{"compound": "Rh2TiSi", "space_group": "I4/mmm", "method": "r²SCAN", "enthalpy of formation [eV/atom]": -0.9}
{"compound": "MnCoNiSi", "space_group": "F-43m", "method": "r²SCAN", "enthalpy of formation [eV/atom]": -0.5}
{"compound": "ErSBr", "space_group": "Pmmn", "method": "r2SCAN+D3(BJ)", "enthalpy of formation [eV/atom]": -2.4}
{"compound": "HgBeS2", "space_group": "I-42d", "method": "HSE06+D3", "enthalpy of formation [eV/atom]": -0.7}
{"compound": "ScIrZnGa", "space_group": "F-43m", "method": "r²SCAN", "enthalpy of formation [eV/atom]": -0.7}
{"compound": "YC", "space_group": "P-6m2", "method": "RPA@r2SCAN", "enthalpy of formation [eV/atom]": 0.3}
{"compound": "Sn2HfH8", "space_group": "C2/m", "method": "vdW-DF2", "remark": "doubtful: it includes the strain energy of another functional's geometry", "enthalpy of formation [eV/atom]": 0.2}
{"compound": "Re12B18H", "space_group": "P31m", "system": "non-spin-polarized", "method": "r²SCAN", "enthalpy of formation [eV/atom]": -0.4}
{"compound": "Pt3IrSi2", "space_group": "P-4m2", "method": "PBEsol", "enthalpy of formation [eV/atom]": -0.8}
{"compound": "HfSe2", "space_group": "R-3m", "method": "LDA", "remark": "doubtful: it includes the strain energy of another functional's geometry", "enthalpy of formation [eV/atom]": -1.3}
{"compound": "ZrNb2Pd9", "space_group": "I4/mmm", "method": "r²SCAN", "enthalpy of formation [eV/atom]": -0.6}
{"compound": "Y3GeN2", "space_group": "P63/mmc", "method": "r2SCAN+D4", "enthalpy of formation [eV/atom]": -1.6}
{"compound": "Cs2RbRhCl6", "space_group": "Fm-3m", "method": "r2SCAN+rVV10", "enthalpy of formation [eV/atom]": -1.8}
{"compound": "Co9S8", "space_group": "Fm-3m", "experiment": "formation enthalpy -820 kJ/mol", "method": "r²SCAN", "enthalpy of formation [eV/atom]": -0.4}
{"compound": "Ba3Zn4Si4", "space_group": "Immm", "method": "r²SCAN", "enthalpy of formation [eV/atom]": -0.4}
{"compound": "Sr6ZnBi2", "space_group": "P-62m", "method": "r2SCAN+rVV10", "enthalpy of formation [eV/atom]": -0.6}
{"compound": "ZrSiO4", "space_group": "I41/amd", "experiment": "formation enthalpy -2033.4 kJ/mol (zircon, 298 K)", "method": "r²SCAN", "enthalpy of formation [eV/atom]": -3.4}
{"compound": "KLiZnCl4", "space_group": "P21/m", "method": "r2SCAN+rVV10", "enthalpy of formation [eV/atom]": -1.9}
{"compound": "ReSi", "space_group": "P213", "experiment": "formation enthalpy -52.7 kJ/mol (cubic, 298 K, uncertainty 20.9 kJ/mol)", "method": "r2SCAN+SOC", "enthalpy of formation [eV/atom]": -0.3}
{"compound": "Y5Ge4", "space_group": "Cmce", "method": "r²SCAN", "enthalpy of formation [eV/atom]": -1.0}
{"compound": "Sc3S4", "space_group": "I4/mmm", "method": "r²SCAN", "enthalpy of formation [eV/atom]": -2.2}
{"compound": "LaI3", "space_group": "Cmcm", "experiment": "formation enthalpy -160 kcal/mol, or -1.73 eV/atom (298 K)", "method": "r2SCAN+rVV10", "enthalpy of formation [eV/atom]": -1.8}
{"compound": "ReCl3", "space_group": "R-3m", "experiment": "formation enthalpy -0.684 eV/atom (298 K)", "method": "r²SCAN", "enthalpy of formation [eV/atom]": -0.9}
{"compound": "V2FeC2", "space_group": "Cmc21", "method": "LDA", "remark": "doubtful: it includes the strain energy of another functional's geometry", "enthalpy of formation [eV/atom]": -0.3}
{"compound": "SrGaAlSe4", "space_group": "P4/nbm", "method": "r2SCAN+rVV10", "enthalpy of formation [eV/atom]": -1.3}
{"compound": "FrAuPo", "space_group": "Pmma", "method": "r2SCAN+rVV10", "enthalpy of formation [eV/atom]": -0.6}
{"compound": "TiRuSi", "space_group": "P-62m", "method": "r²SCAN", "enthalpy of formation [eV/atom]": -0.9}
{"compound": "PuRh3B2", "space_group": "P6/mmm", "method": "r²SCAN", "enthalpy of formation [eV/atom]": -0.7}
{"compound": "Rb2SiCl5F", "space_group": "I4mm", "method": "r2SCAN+rVV10", "enthalpy of formation [eV/atom]": -2.1}
{"compound": "ScCu2In", "space_group": "P63/mmc", "method": "r²SCAN", "enthalpy of formation [eV/atom]": -0.3}
{"compound": "Sr2PdCu", "space_group": "P21/m", "method": "r²SCAN", "enthalpy of formation [eV/atom]": -0.4}
{"compound": "InNbO3", "space_group": "Fd-3m", "method": "HSE06", "enthalpy of formation [eV/atom]": -2.1}